DFT results

According to r²SCAN + spin-orbit coupling, p-type carriers in defect chalcopyrite CdIn₂Te₄ has a Seebeck coefficient S at T = 600 K and doping concentration 1e+18 cm⁻³ of 560 μV/K, a Seebeck coefficient S at T = 600 K and doping concentration 1e+19 cm⁻³ of 367 μV/K, a Seebeck coefficient S at T = 600 K and doping concentration 1e+20 cm⁻³ of 196 μV/K and a Seebeck coefficient S at T = 600 K and doping concentration 1e+21 cm⁻³ of 69 μV/K.
At the HSE06 + spin-orbit coupling level, electrons in Rb4OBr2 in I4/mmm shows a Seebeck coefficient S at T = 600 K and doping concentration 1e+18 cm⁻³ of -468 μV/K, a Seebeck coefficient S at T = 600 K and doping concentration 1e+19 cm⁻³ of -274 μV/K and a Seebeck coefficient S at T = 600 K and doping concentration 1e+20 cm⁻³ of -107 μV/K.
At the HSE06 + spin-orbit coupling level, electrons in MgAlON in Pca21 shows a Seebeck coefficient S at T = 600 K and doping concentration 1e+18 cm⁻³ of -442 μV/K, a Seebeck coefficient S at T = 600 K and doping concentration 1e+19 cm⁻³ of -249 μV/K and a Seebeck coefficient S at T = 600 K and doping concentration 1e+20 cm⁻³ of -90 μV/K.
According to r²SCAN + spin-orbit coupling, electrons in RbLiMoO4 in Cc (remark: The electrons are so heavy that they may hop rather than move in bands, which the calculation assumes) has a Seebeck coefficient S at T = 600 K and doping concentration 1e+18 cm⁻³ of -813 μV/K, a Seebeck coefficient S at T = 600 K and doping concentration 1e+19 cm⁻³ of -614 μV/K, a Seebeck coefficient S at T = 600 K and doping concentration 1e+20 cm⁻³ of -416 μV/K and a Seebeck coefficient S at T = 600 K and doping concentration 1e+21 cm⁻³ of -216 μV/K.
At the HSE06 + spin-orbit coupling level, p-type carriers in CuNbO₃ in P2₁/c, No. 14 shows a Seebeck coefficient S at T = 600 K and doping concentration 1e+18 cm⁻³ of 784 μV/K, a Seebeck coefficient S at T = 600 K and doping concentration 1e+19 cm⁻³ of 585 μV/K, a Seebeck coefficient S at T = 600 K and doping concentration 1e+20 cm⁻³ of 387 μV/K and a Seebeck coefficient S at T = 600 K and doping concentration 1e+21 cm⁻³ of 192 μV/K.
At the HSE06 + spin-orbit coupling level, p-type carriers in Au₂F₈Sr in I422, No. 97 (remark: The holes are so heavy that they may hop rather than move in bands, which the calculation assumes) shows a Seebeck coefficient S at T = 600 K and doping concentration 1e+18 cm⁻³ of 855 μV/K, a Seebeck coefficient S at T = 600 K and doping concentration 1e+19 cm⁻³ of 656 μV/K, a Seebeck coefficient S at T = 600 K and doping concentration 1e+20 cm⁻³ of 458 μV/K and a Seebeck coefficient S at T = 600 K and doping concentration 1e+21 cm⁻³ of 260 μV/K.
At the HSE06 + spin-orbit coupling level, electrons in Ba2ZnHfS5 in Cmc21 shows a Seebeck coefficient S at T = 600 K and doping concentration 1e+18 cm⁻³ of -551 μV/K, a Seebeck coefficient S at T = 600 K and doping concentration 1e+19 cm⁻³ of -354 μV/K, a Seebeck coefficient S at T = 600 K and doping concentration 1e+20 cm⁻³ of -168 μV/K and a Seebeck coefficient S at T = 600 K and doping concentration 1e+21 cm⁻³ of -33 μV/K.
At the HSE06 + spin-orbit coupling level, p-type carriers in In₆O₁₂Te in R3̄, No. 148 (remark: The holes are so heavy that they may hop rather than move in bands, which the calculation assumes) shows a Seebeck coefficient S at T = 600 K and doping concentration 1e+18 cm⁻³ of 892 μV/K, a Seebeck coefficient S at T = 600 K and doping concentration 1e+19 cm⁻³ of 694 μV/K, a Seebeck coefficient S at T = 600 K and doping concentration 1e+20 cm⁻³ of 496 μV/K and a Seebeck coefficient S at T = 600 K and doping concentration 1e+21 cm⁻³ of 299 μV/K.